DFT results

Calculations on Sr3NbFe2O9 (P-3m1) with GGA-PBEsol yield a cell volume V of 173.8 Å³ and a number of formula units Z of 1.
Calculations on Mn5Pt6Sb5 (I-4) with r²SCAN yield a cell volume V of 617.0 Å³ and a number of formula units Z of 2.
Calculations on TiTa2CN2 (P-6m2) with GGA-PBEsol yield a cell volume V (6 atoms) of 63.26 Å³.
With BEEF-vdW, we obtain for HfCoNiIn (I-4m2) (remark: doubtful) a cell volume V of 124.8 Å³ and a number of formula units Z of 2.